Computed values

r2SCAN+U+rVV10 run on Ag2Cu(SeO3)2 (C2/m) finished: O 2p orbital occupancy per atom = 4.9, O 2p-band center vs. VBM (occupied states) = -3.73 eV
r2SCAN run on elpasolite Cs₂KInF₆ finished: formation energy relative to the convex hull = 0.0 meV per atom, E_coh per atom = 4.01 eV per atom, crystal density = 4.47 g/cm^3
r2SCAN with HSE06 band edges run on CaGeO3 wollastonite (P-1), N on O's site, site 2i at 0.26 0.32 0.27 finished: (3+/2+) defect level below the bottom of the conduction band = 5.07 eV, (0/−) defect level above the top of the valence band = 2.82 eV, (0/−) defect level below the bottom of the conduction band = 2.60 eV
r2SCAN run on intermetallic La₂Pt₄In₅ (Fmmm, No. 69) finished: ε″ (interband, 0.5 eV) = 67, ε″ (interband, 0.75 eV) = 48, ε″ (interband, 1 eV) = 36, ε″ (interband, 1.25 eV) = 23, ε″ (interband, 1.5 eV) = 19, ε″ (interband, 2 eV) = 17
r2SCAN+D3(BJ) run on molybdenum tin selenide (Mo₂SnSe₆) (Cm, No. 8) finished: shortest bond length from Mo to its first coordination sphere = 2.488 Å, maximum first-shell Mo–neighbour separation r_max = 2.590 Å
r2SCAN run on CaMg30ZnO32 (P4/mmm) finished: Mg–O nearest-neighbor distance = 2.01 Å, Zn–O nearest-neighbor distance = 2.12 Å, Ca–O nearest-neighbor distance = 2.22 Å
PET-OMat-S (machine-learned potential) run on filled skutterudite EuRu₄Sb₁₂ finished: formation enthalpy = -0.28 eV per atom
r2SCAN run on scandium iridium boride (Sc₂Ir₁₂B₇) (P6̄, No. 174) finished: density of states at the Fermi energy including spin-orbit interaction = 0.36 per eV per atom, spin-orbit-corrected cohesive energy E_coh = 6.53 eV per atom
HSE06 run on (110)-oriented Hg₂STe surface (I4̄2d, No. 122), slab thickness = 8.8 Å finished: surface IP = 5.67 eV
HSE06 run on argutite (germanium(IV) oxide), complex formed by a germanium monovacancy and arsenic substituting for germanium (remark: the host may rearrange around As_Ge–v_Ge(0); As_Ge–v_Ge can rearrange into a lower defect; the host may rearrange around v_Ge(-1); v_Ge can rearrange into a lower defect) finished: binding energy for As(Ge) (q = +1) + V(Ge) (q = -1) → (As(Ge)–V(Ge)) (q = 0) (positive if bound) = 1.01 eV
HSE12s run on barium zinc oxide (Ba₂ZnO₃) (Immm, No. 71), in the Sr₂ZnO₃ lattice finished: theoretical electronic band gap = 1.88 eV
r2SCAN+U run on NaMn3(HPO4)2(PO4) (C2/c) (remark: without LO-TO splitting) finished: ω_max(Γ) = 2409 cm-1
r2SCAN+rVV10 run on tantalum vanadium telluride (Ta₂VTe₆) (C2/m, No. 12) finished: electronic DOS at the Fermi energy = 0.21 per eV per atom
r2SCAN+rVV10 run on CsTlHg2Cl6 (C2/c) finished: formation energy relative to the convex hull = 67 meV per atom, E_coh per atom = 2.44 eV per atom, crystal density = 5.02 g/cm^3, energy of formation including the spin-orbit interaction = -1.175 eV per atom
PET-MAD-S 1.6+D3(BJ) (machine-learned potential) run on InBiSb₂S₃Te₃ (Pm, No. 6) finished: formation enthalpy = -0.34 eV per atom
r2SCAN run on (111)-oriented thenardite-type cadmium orthosilicate surface, Cd-terminated, with O beneath finished: theoretical band gap energy at the crystal face = 1.91 eV
r2SCAN run on strontium rhodium palladium nitride (Sr₂RhPdN) (P4/mmm, No. 123) (remark: metallic, and in good metals electrons carry most of the heat) finished: B/G = 2.10, longitudinal elastic wave velocity (vl) = 4.46 km/s, transverse sound velocity = 2.41 km/s, vm = 2.69 km/s, θD = 287 K, κ_min = 0.67 W/mK
r2SCAN run on Na₂MgGeO₄ (Pc, No. 7), 300 K finished: 50% thermal conductivity accumulation frequency at 100 nm grain size = 77 cm-1, 90% thermal conductivity accumulation frequency at 100 nm grain size = 189 cm-1
r2SCAN with HSE06 band edges run on sodium lutetium sulfide (NaLuS₂) (R3̄m, No. 166), sulfur monovacancy (remark: further charges may be stable) finished: number of unpaired electrons in the +2 charge state = 0.00, number of unpaired electrons in the +1 charge state = 1, number of unpaired electrons in the 0 charge state = 0.00
r2SCAN run on Ge₃O₄ (P4₂/mbc, No. 135), 600 K finished: median MFP of heat-carrying phonons = 35 nm, median group speed of heat-conducting phonon modes = 2.9 km/s, median lifetime of heat-carrying phonons = 11 ps
HSE06 run on RbSr3ZnPAs2 (Pmm2) finished: formation enthalpy = -0.73 eV per atom
r2SCAN+rVV10 shifted to the HSE06 gap run on sodium gadolinium telluride (NaGdTe₄) (P4/nbm, No. 125) finished: ordinary index no at 589 nm (E ⊥ c) = 4.76, refractive index nc at 589 nm = 2.71
r2SCAN run on Hf₂GeO₆ (P1̄, No. 2) finished: formation enthalpy = -3.12 eV per atom
r2SCAN+rVV10 run on rubidium cerium promethium selenide (Rb₃CePm₂Se₆) (C2/m, No. 12) finished: mean atomic volume = 32.1 Å^3/atom